DFT results

1. LaBS3 (Pna2_1): r2SCAN electron density of states mass 7.5 m_e, effective density of conduction states at 300 K 5.1e+20 per cm³, distance to the next conduction band 0.00 eV, hole mass 3.4 m_e, hole density of states mass 5.5 m_e, effective density of valence states at 300 K 3.2e+20 per cm³
2. SrCrN3 (P2_1/m): r2SCAN with spin–orbit coupling magnetic anisotropy constant 0.037 MJ/m³, magnetic anisotropy energy 0.016 meV per magnetic atom, spin magnetisation 0.17 T
3. KAgNpTe3 (Cmcm): r2SCAN+rVV10 formation energy -0.99 eV/atom
4. Ag2Sc2ZrS6 (P-31m): r2SCAN with spin–orbit coupling (remark: The undoped crystal's own electrons and holes change the coefficient by 10 μV/K or more up to 10¹⁸ per cm³ at 900 K, and the second set's often at heavier doping and lower temperature too. Those values hang on the gap, and on giving electrons and holes the same relaxation time. r2SCAN usually makes a gap too narrow. HSE06 gives these bands a gap of 1.69 eV) undoped conductivity over relaxation time (a, 600 K) 0.00029 ×10¹⁸ per Ω m s, undoped conductivity over relaxation time (a, 900 K) 0.020 ×10¹⁸ per Ω m s, undoped conductivity over relaxation time (c, 600 K) 0.00036 ×10¹⁸ per Ω m s, undoped conductivity over relaxation time (c, 900 K) 0.024 ×10¹⁸ per Ω m s
5. In4AsP3 (Amm2), vacant In site, site 2a at 0 0 0: r2SCAN+rVV10 with HSE06 band edges (remark: further charges may be stable) transition level above valence band (+1/-3) 0.87 eV, transition level below conduction band (+1/-3) 0.23 eV
6. Ba4YPt3O12 (C2/m), (100) surface, terminated by BaO over 2 O and, on the other side, terminated by Ba over O: r2SCAN mean surface energy 0.92 J/m², mean tensile surface stress averaged over directions 0.5 N/m
7. W7Re2B4C7 (P3m1): r2SCAN net magnetic moment 0.00 μB/atom
8. ScTaO4 (I4_1md): r2SCAN bulk modulus 213 GPa
9. La0.76Sc0.24O1.5 glass: r2SCAN+rVV10 (remark: a learned potential made the glass) density 5.86 g/cm³
10. Ba4IrO6 (R-3c): r2SCAN shifted to the HSE06 gap refractive index at 589 nm (across c) 1.92, refractive index at 589 nm (along c) 2.06
11. Ca4Ti4GeSi3O20 (P1): r2SCAN elastic constant (C11) 199 GPa, elastic constant (C12) 65.9 GPa, elastic constant (C13) 79.5 GPa, elastic constant (C22) 233 GPa, elastic constant (C23) 85.8 GPa, elastic constant (C33) 315 GPa
12. In2AlF6 (C2/m): SevenNet-0 (machine-learned potential) volume 15.6 Å³/atom
13. AgCu2GaS4 (Pmn2_1): GAM (remark: doubtful: it includes the strain energy of another functional's geometry) formation energy -0.16 eV/atom
14. Y3Cu6Ga5 (Immm): r2SCAN formation energy -0.47 eV/atom
15. KGa3 (I-4m2): r2SCAN static dielectric constant 29.8
16. CaPtN (P4_2/mmc): PBEsol lowest optical phonon at the zone centre (negative if imaginary) 63.24 cm⁻¹